With revPBE0, we obtain for Tl₃SO₃F₃ (R3) a theoretical bandgap of 3.61 eV.

Calculations on BiAlO₃ (C2/m) (+1% (001) biaxial strain) with LDA yield a theoretical bandgap of 2.66 eV.

Calculations on PbO (Cmcm) with HSE06 yield a theoretical bandgap of 2.12 eV. Experiment gives PbO (litharge (α, tetragonal), P4/nmm) a band gap of 1.9 eV.

Calculations on WAl₆Sr₄O₁₆ (I-4) with r²SCAN yield a theoretical bandgap of 4.14 eV.

With HSE06, we obtain for ordered Ta₃Se₀.₅S₀.₅ (Pm-3) a theoretical bandgap of 0.00 eV.

With r²SCAN, we obtain for Cu₂MgBaSi₂ (P-3m1) a theoretical bandgap of 0.00 eV.

Calculations on GaMnHf₄ (P4/mcc) with HSE06 yield a theoretical bandgap of 0.00 eV.

Calculations on SnPuNa₂S₄ (P2/m) with HSE06 yield a theoretical bandgap of 0.00 eV.

Calculations on WMnMg₂O₆ (R3) with HSE06 yield a theoretical bandgap of 3.37 eV.

With HSE12s, we obtain for a (101) surface slab of CaGe₃ (≈13-Å-thick layer) a theoretical bandgap of 0.00 eV.

With AM05, we obtain for PdK₂S₂ (Cmc2₁) a theoretical bandgap of 1.08 eV.

Calculations on Pt₂HfS₂Se₄ (P-3m1) (fixed TiPt₂S₂Se₄ cell) with TPSS yield a theoretical bandgap of 0.00 eV.

With HSE06, we obtain for V₂TiCl₆ (C2/m) a theoretical bandgap of 2.73 eV.

With HSE06, we obtain for Cs3DyF6 (C2/m) (remark: 4f levels left out) a theoretical bandgap of 8.12 eV.

With HSE06, we obtain for CrAsS (P213) a theoretical bandgap of 1.82 eV.

Calculations on CuCs₅P₂ (P6₃/mmc) with HSE06 yield a theoretical bandgap of 0.76 eV.